Calculated properties

At the EAM (force field) level, Cu2Al in Cmcm shows a unit cell volume of 154.4 Å³ and a number of atoms in the cell of 12.
At the hybrid DFT (HSE06) level, Ca2PtAu in Amm2 shows a cell volume of 195.4 Å³ and a number of formula units Z of 2.
At the DFT (r2SCAN) level, SrPb2Ge2O7 in R-3c shows a volume of the conventional unit cell (hexagonal axes) of 3687 Å³ and a number of atoms in the cell of 216.
At the DFT (r2SCAN) level, Zr2Ni9Ir in P-4m2 shows a cell volume of 149.2 Å³ and a number of atoms in the cell of 12.
According to DFT (r2SCAN), RbC2O2 in C2/m has a unit cell volume (Z = 4) of 327.4 Å³ and a volume per atom of 16.37 Å³.
At the PET-OMat-S (machine-learned potential) level, InGaScAlO6 in Cm shows a cell volume V (20 atoms) of 235.3 Å³.
At the DFT (PBE) level, silver indium telluride in R3m shows a cell volume (hexagonal axes, 12 atoms) of 422.8 Å³ and a volume per atom of 35.23 Å³.
According to r2SCAN+rVV10, potassium metagallate in Ima2 has a unit cell volume of 243.0 Å³ and a number of formula units Z of 4.